formula; space group; method; result
monoclinic V₂Hf₂Si₃Ge; Pm; PBEsol; "unit-cell volume 122.3 Å³; number of formula units Z 1"
orthorhombic CoKF₄; Cmcm; HSE06; unit-cell volume (Z = 4) 363.1 Å³
tetragonal AuCsCl₃ perovskite; I4/mmm; r²SCAN; "unit-cell volume (Z = 4) 609.6 Å³; volume per atom 30.48 Å³"
orthorhombic In₃HgMnTb; Cmcm; PBE; "unit-cell volume 558.2 Å³; number of atoms in the cell 24"
tetragonal YAgCs₂Br₆; I4/m; r²SCAN+rVV10; "unit-cell volume 692.6 Å³; number of formula units Z 2"
monoclinic HgCdSTe; Pm; BEEF-vdW; "unit-cell volume 258.4 Å³; number of formula units Z 2"
monoclinic CuAg₂Co; P2/m; MACE-MPA-0 (machine-learned potential); unit-cell volume (Z = 1) 59.90 Å³
orthorhombic Nb₂TiC₂; Immm; LDA; "unit-cell volume 124.3 Å³; number of atoms in the cell 10; volume per atom 12.43 Å³"